compound; space group; functional; m(Ni) [μB]
Sc2NiGeSi; C2/m, No. 12; r2SCAN; 0.04